Calculations on Fm-3m LiBr(100) on Pnma CuSbS2(001) with r²SCAN+rVV10 yield a work of separation (WoS) of 0.306 J/m^2, a minimum interfacial distance of 2.68 Å and an interface dipole potential step ΔV of 0.0995 eV.
Calculations on SnPb<sub>3</sub>AuKRbCs (space group Pc, monoclinic) with DFT (r2SCAN) yield a D<sub>calc</sub> of 6.10 g cm⁻³, a formation energy with respect to competing phases of -5 meV per atom and a crystal binding energy relative to isolated atoms of 2.56 eV per atom.
With rVV10, we obtain for Cu<sub>2</sub>Se (space group C2/m, monoclinic) a min. optical phonon freq. at Γ (imag. as negative) of 56.15 cm^-1.
Calculations on C<sub>11</sub>H<sub>8</sub>Cl<sub>2</sub>N<sub>2</sub>OZn (space group C2/c, monoclinic) with r²SCAN+rVV10 yield a hull distance of 247 meV per atom, a crystal binding energy relative to isolated atoms of 5.03 eV per atom and a D<sub>calc</sub> of 1.85 g cm⁻³.
With DFT (r2SCAN), we obtain for URa<sub>3</sub>O<sub>6</sub> (space group P2<sub>1</sub>/c, monoclinic) an avg. Bader charge (Ra) of 1.62 e, an avg. Bader charge (U) of 2.93 e and an avg. Bader charge (O) of -1.30 e.
With r²SCAN+rVV10, we obtain for the V<sub>Mg</sub><sup>0</sup> defect in ordered Mg<sub>0.2</sub>Hg<sub>0.8</sub>S (space group I-4m2, tetragonal) (Mg-rich regime) a total moment difference (final − initial) of 0.0 μ_B.
Calculations on V<sub>2</sub>AmCr<sub>2</sub>La<sub>3</sub>O<sub>12</sub> (space group P2, monoclinic) with r²SCAN+U yield an avg. Bader charge (La) of 2.15 e, an avg. Bader charge (Cr) of 1.86 e, an avg. Bader charge (Am) of 2.04 e, an avg. Bader charge (V) of 1.95 e and an avg. Bader charge (O) of -1.34 e.
Calculations on ZnBa<sub>2</sub>Sb (space group Amm2, orthorhombic) with r²SCAN+rVV10 yield an antimony 5p occupation number per atom of 4.9 and a Sb 5p-band center vs. E<sub>F</sub> (occupied states) of -2.28 eV.
Calculations on WCo4NiSi9 (space group R3m) with HISS yield a calculated electronic band gap of 0.0 eV.
With r²SCAN+rVV10, we obtain for amorphous Si82Ca18 oxynitride with 62% N (remark: a learned potential made the glass) a material density of 2.870 g cm⁻³, a Young's modulus (Y) of 144.917 GPa, a mean cation coordination number of 4.402, an average bond distance of 1.915 Å and a formation energy per atom (E<sub>form</sub>) of -1.809 eV per atom.
Calculations on rhombohedral YOF(0001) covered by trigonal La<sub>2</sub>O<sub>3</sub>(0001) with r²SCAN+rVV10 yield a work of separation (WoS) of 1.32 J/m^2, a minimum interfacial distance of 2.43 Å and an interface dipole potential step ΔV of -1.06 eV.
Calculations on Mn<sub>2</sub>Na<sub>2</sub>Cl<sub>3</sub>F<sub>3</sub> (space group R32, rhombohedral) with r²SCAN+U shifted to the HSE06 gap yield a direct absorption edge (α = 1 μm⁻¹) of 5.85 eV, a calculated onset energy in excess of the band gap E<sub>g</sub> of 0.65 eV, a direct absorption edge (α = 10 μm⁻¹) of 5.97 eV, a coefficient of direct absorption for 589 nm light of 0.00 per μm and an ideal PCE at 0.5 μm absorber thickness (direct transitions only) of 0.0 %.
Calculations on Rb<sub>2</sub>Si<sub>4</sub>O<sub>9</sub> (space group P6<sub>3</sub>/m, hexagonal) (T = 600 K) with DFT (r2SCAN) yield a κ<sub>lat</sub> (a axis) of 2.5 W/m-K, a b-axis lattice thermal conductivity of 2.5 W/m-K and a lattice thermal conductivity κ<sub>l</sub> in the c direction of 4.4 W/m-K.
With DFT (r2SCAN), we obtain for Al<sub>2</sub>Ag<sub>2</sub>Y (space group I4/mmm, tetragonal) (remark: metallic, and in good metals electrons carry most of the heat) a bulk modulus divided by modulus of rigidity of 2.84, a longitudinal sound velocity of 4.64 km s⁻¹, a transverse sound velocity of 2.27 km s⁻¹, a v<sub>m</sub> of 2.55 km s⁻¹, a T<sub>Debye</sub> of 280 K and a κ<sub>L</sub>,min of 0.69 W/m-K.
Calculations on Sc<sub>2</sub>SiGeO<sub>7</sub> (space group Cm, monoclinic) ((001) plane strained biaxially by -2.25%, remaining dimensions unchanged) with HSE06+BSE yield a binding energy of the first direct exciton of 1.140 eV, an E<sub>X</sub> (lowest bright state) of 5.790 eV and a RI at 589 nm (incl. excitons) of 1.911.
With r²SCAN+U, we obtain for brownmillerite-type GaMnCa<sub>2</sub>O<sub>5</sub> (space group Pnma, orthorhombic) a 1D u<sub>rms</sub>(Ca) at 298 K of 0.086 Å, a 1D u<sub>rms</sub>(Mn) at 298 K of 0.067 Å, a 1D u<sub>rms</sub>(Ga) at 298 K of 0.072 Å and a 1D u<sub>rms</sub>(O) at 298 K of 0.091 Å.